Tc2P3 [C2/m] by HSE06 + SOC → undoped Seebeck coefficient (300 K) 2 μV/K, undoped Seebeck coefficient (600 K) 4 μV/K, undoped Seebeck coefficient (900 K) 5 μV/K